When CaMg$_{2}$N$_{2}$(0001) [P$\bar{3}$m1] covered by V(100) [Im$\bar{3}$m] is calculated with r²SCAN+rVV10 (remark: this method failed a lab check: work of separation), the work of separation W$_{sep}$ is 1.92 J m-2. We ran r²SCAN+rVV10 on C2/c LaNbO4(22-1) on R3m InSe(0001) and found that its work of separation W$_{sep}$ is 0.42 J m-2, its shortest nearest-neighbor distance across the interface is 2.28 Å and its interfacial dipole is -0.20 eV. We ran r²SCAN+rVV10 on Sr$_{3}$Ti$_{2}$O$_{7}$(001) [I4/mmm] covered by CdTe(110) [F$\bar{4}$3m] and found that its work of separation W$_{sep}$ is 0.40 J m-2, its shortest nearest-neighbor distance across the interface is 2.20 Å and its interfacial dipole is 2.15 eV. We ran r²SCAN+rVV10 on ScVO$_{4}$(101) [I4$_{1}$/amd] covered by Cu(111) [Fm$\bar{3}$m] (remark: this method failed a lab check: work of separation) and found that its work of separation W$_{sep}$ is 0.862 J m-2. We ran r²SCAN+rVV10 on P-6m2 MoP(10-10) on Pnnm Pd2B(010) and found that its work of separation W$_{sep}$ is 2.55 J m-2, its shortest nearest-neighbor distance across the interface is 1.96 Å and its contact potential difference is 0.81 eV. When Cu(111) on OsB2(210) (ruthenium diboride structure) is calculated with r²SCAN+rVV10, the work of separation W$_{sep}$ is 3.02 J m-2, the work of adhesion (capped at twice the metal surface energy) is 3.02 J m-2, the Young's contact angle is 51 degrees and the equilibrium interfacial distance d$_{0}$ is 1.22 Å. We ran r²SCAN+rVV10 on P63/mmc Co(0001) on R-3c AlF3(10-11) (remark: this method failed a lab check: work of separation) and found that its work of separation W$_{sep}$ is 0.655 J m-2. When MgO(100) [Fm$\bar{3}$m] covered by GaSb(110) [F$\bar{4}$3m] is calculated with r²SCAN+rVV10, the work of separation W$_{sep}$ is 0.273 J m-2, the shortest nearest-neighbor distance across the interface is 3.26 Å and the interfacial dipole is 0.104 eV. We ran r²SCAN+rVV10 on ZnTe(110) [F$\bar{4}$3m] covered by CdSe(110) [F$\bar{4}$3m] and found that its work of separation W$_{sep}$ is 0.938 J m-2 and its shortest nearest-neighbor distance across the interface is 2.44 Å. We ran r²SCAN+rVV10 on Cu$_{3}$VSe$_{4}$(110) [P$\bar{4}$3m] covered by HfSiO$_{4}$(101) [I4$_{1}$/amd] and found that its work of separation W$_{sep}$ is 0.858 J m-2, its shortest nearest-neighbor distance across the interface is 1.96 Å and its interfacial dipole is -0.242 eV. When CuI(10$\bar{1}$0) [P6$_{3}$mc] covered by SiC$_{2}$N$_{4}$(100) [Pn$\bar{3}$m] is calculated with r²SCAN+rVV10, the work of separation W$_{sep}$ is 0.225 J m-2, the shortest nearest-neighbor distance across the interface is 1.87 Å and the interfacial dipole is 1.10 eV. When InSe(0001) [P6$_{3}$/mmc] covered by Sb$_{2}$Te$_{2}$Se(0001) [R$\bar{3}$m] is calculated with r²SCAN+rVV10, the work of separation W$_{sep}$ is 0.29 J m-2, the shortest nearest-neighbor distance across the interface is 3.95 Å and the interfacial dipole is -0.13 eV. When Ca$_{2}$Si(001) [Pnma] covered by K$_{2}$S$_{3}$(100) [Cmc2$_{1}$] is calculated with r²SCAN+rVV10, the work of separation W$_{sep}$ is 1.75 J m-2, the shortest nearest-neighbor distance across the interface is 2.21 Å and the interfacial dipole is 1.08 eV. When Pm-3m NdHg(100) on F-43m ZnSe(100) is calculated with r²SCAN+rVV10 (remark: this method failed a lab check: work of separation), the work of separation W$_{sep}$ is 2.09 J m-2. We ran r²SCAN+rVV10 on RuAl(110) in contact with Ti$_{2}$N(111) (remark: this method failed its lab check) and found that its work of separation W$_{sep}$ is 3.62 J m-2, its work of adhesion (capped at twice the metal surface energy) is 3.62 J m-2 and its Young's contact angle is 70 degrees. When InP(110) [F$\bar{4}$3m] covered by RuSb$_{2}$(010) [Pnnm] is calculated with r²SCAN+rVV10, the work of separation W$_{sep}$ is 1.29 J m-2, the shortest nearest-neighbor distance across the interface is 2.48 Å and the interfacial dipole is -0.0664 eV. We ran r²SCAN+rVV10 on BaTi$_{2}$O$_{5}$(10$\bar{1}$) [C2] covered by Li$_{2}$S(110) [Fm$\bar{3}$m] and found that its work of separation W$_{sep}$ is 1.09 J m-2, its shortest nearest-neighbor distance across the interface is 1.89 Å and its interfacial dipole is -0.0250 eV. When Im-3m Nb(110) on P63mc BeO(10-10), fit 2 is calculated with r²SCAN+rVV10 (remark: this method failed a lab check: work of separation), the work of separation W$_{sep}$ is 1.27 J m-2. We ran r²SCAN+rVV10 on Fm-3m BaF2(111) on Pnma MoO3(100) and found that its work of separation W$_{sep}$ is 0.246 J m-2, its shortest nearest-neighbor distance across the interface is 2.88 Å and its interfacial dipole is -0.0823 eV. When MgSb$_{2}$O$_{6}$(100) [P4$_{2}$/mnm] covered by Al(100) [Fm$\bar{3}$m] is calculated with r²SCAN+rVV10 (remark: this method failed a lab check: work of separation), the work of separation W$_{sep}$ is 3.15 J m-2. We ran r²SCAN+rVV10 on GaP(110) [F$\bar{4}$3m] covered by BeTe(110) [F$\bar{4}$3m] and found that its work of separation W$_{sep}$ is 1.63 J m-2, its shortest nearest-neighbor distance across the interface is 2.13 Å and its interfacial dipole is -0.173 eV. We ran r²SCAN+rVV10 on InP(110) [F$\bar{4}$3m] covered by NbB(010) [Cmcm] (remark: this method failed a lab check: work of separation) and found that its work of separation W$_{sep}$ is 2.98 J m-2. When In(001) [I4/mmm] covered by Ru$_{4}$Si$_{3}$(001) [Pnma] is calculated with r²SCAN+rVV10, the work of separation W$_{sep}$ is 2.38 J m-2, the shortest nearest-neighbor distance across the interface is 2.70 Å and the contact potential difference is 0.50 eV. When Ga(010) in contact with baddeleyite-structured HfO$_{2}$(001) is calculated with r²SCAN+rVV10 (remark: this method failed a lab check: a work of adhesion's change between two substrates), the work of separation W$_{sep}$ is 0.97 J m-2, the work of adhesion (capped at twice the metal surface energy) is 0.97 J m-2 and the Young's contact angle is 106 degrees. We ran r²SCAN+rVV10 on MgAl$_{2}$Se$_{4}$(0001) [R$\bar{3}$m] covered by SnS(100) [Pnma] and found that its work of separation W$_{sep}$ is 0.25 J m-2, its shortest nearest-neighbor distance across the interface is 3.59 Å and its interfacial dipole is 0.13 eV. We ran r²SCAN+rVV10 on MgAl$_{2}$C$_{2}$(0001) [P$\bar{3}$m1] covered by Ba$_{2}$BiSbO$_{6}$(10$\bar{1}$1) [R$\bar{3}$] and found that its work of separation W$_{sep}$ is 0.75 J m-2, its shortest nearest-neighbor distance across the interface is 1.90 Å and its interfacial dipole is -1.78 eV. When R-3m B6O(0001) on R-3m Sr3V2O8(0001) is calculated with r²SCAN+rVV10, the work of separation W$_{sep}$ is 2.16 J m-2, the shortest nearest-neighbor distance across the interface is 1.39 Å and the interfacial dipole is 3.28 eV. We ran r²SCAN+rVV10 on Fm-3m Cu(100) on P4/nmm Bi2OS2(001) (remark: this method failed a lab check: work of separation) and found that its work of separation W$_{sep}$ is 1.09 J m-2. When TiAl(101) in contact with Ta$_{2}$B(101) is calculated with r²SCAN+rVV10, the work of separation W$_{sep}$ is 3.95 J m-2, the work of adhesion (capped at twice the metal surface energy) is 3.95 J m-2, the Young's contact angle is 22 degrees and the equilibrium interfacial distance d$_{0}$ is 1.85 Å. We ran r²SCAN+rVV10 on Pnma LaYO3(001) on R-3m KPrS2(10-14) and found that its work of separation W$_{sep}$ is 0.891 J m-2, its shortest nearest-neighbor distance across the interface is 2.25 Å and its interfacial dipole is -0.253 eV. We ran r²SCAN+rVV10 on YAg(110) [Pm$\bar{3}$m] covered by Na(110) [Im$\bar{3}$m] and found that its work of separation W$_{sep}$ is 0.975 J m-2, its shortest nearest-neighbor distance across the interface is 3.17 Å and its contact potential difference is -0.479 eV. We ran r²SCAN+rVV10 on Imm2 Cu2SnTe3(010) on R-3m PtTe(0001) and found that its work of separation W$_{sep}$ is 0.33 J m-2, its shortest nearest-neighbor distance across the interface is 3.27 Å and its contact potential difference is -0.21 eV.